Calculated properties

r2SCAN meta-GGA predicts that trigonal MgSr₂H₆ (011̄1) [No. 164] (outermost layer 2 H, subsurface H, from the bulk band edges) has a surface ionization energy of 5.04 eV. r2SCAN meta-GGA predicts that Ni12ZnSn3 [P4/mmm] has a resistivity times mean free path along worst axis of 25.1 ×10⁻¹⁶ Ω m² and a spin polarisation of current of 23 %. r2SCAN meta-GGA predicts that ZrPtCuAl [F-43m] (remark: metallic, and in good metals electrons carry most of the heat) has a bulk over shear modulus of 5.54, a longitudinal sound speed of 4.59 km/s, a transverse sound speed of 1.75 km/s, a mean sound speed of 1.99 km/s, a Debye temperature of 235 K and a minimum lattice thermal conductivity of 0.71 W/(m K). r2SCAN meta-GGA predicts that Sc2HfIr9 [P4/mmm] has an interband ε2 (3 eV) of 19 and an interband ε2 (5 eV) of 14. r2SCAN+rVV10 gives In6SnBi4 [P-6m2] a permittivity at 633 nm (ε1) of -22 and a permittivity at 633 nm (ε2) of 25. HSE06 hybrid DFT gives hexagonal ZnAu [No. 187] (keeping the AuAl lattice) a lowest optical phonon at the zone centre (negative if imaginary) of 143.5 cm⁻¹. PBE0 gives Co3Sn2S2 [R-3m] a formation energy of -0.30 eV per atom. r2SCAN+U gives rhombohedral Fe₂SnP₃O₁₂ [No. 167] a bulk over shear modulus of 2.43, a longitudinal sound speed of 7.45 km/s, a transverse sound speed of 3.84 km/s, a mean sound speed of 4.30 km/s, a Debye temperature of 549 K and a minimum lattice thermal conductivity of 1.5 W/(m K).